First-principles data

Calculations on Al_Zn (site 3 of 3) in CdHg4Zn3S8 [#156] (1 in every 9 substituted) with PET-OMAD-S (machine-learned potential) yield a substitution energy of -0.47 eV.
Calculations on Cl_S (site 2 of 4) in wurtzite-kesterite Ag2ZnSiS4 (1 in every 16 substituted) with DFT-LDA (remark: doubtful: it includes the strain energy of another functional's geometry) yield a substitution energy of 1.65 eV.
Calculations on Sn_Bi in Sr3BiO6 [#148] (1 in every 4 substituted) with r²SCAN yield a substitution energy of -0.42 eV.
With GGA-PBEsol, we obtain for Bi substituting for Pb in AgPb2ClBr4 [C2/m] (1 in 6) a substitution energy of 1.82 eV.
Calculations on P_O (site 2 of 3) in SrTa4O11 [#182] (1 in every 22 substituted) with SevenNet-l3i5 (machine-learned potential) yield a substitution energy of 6.54 eV.
Calculations on Li_Mg in Mg4LaZn8 [#12] (1 in every 8 substituted) with r²SCAN yield a substitution energy of -0.11 eV.
With GGA-PBEsol, we obtain for S_C in rhombohedral nickel carbide (1 in every 8 substituted) a substitution energy of 0.15 eV.
With r²SCAN+rVV10+SOC, we obtain for In_Al in Co2AlSi2 [#164] (1 in every 9 substituted) a substitution energy of 2.13 eV.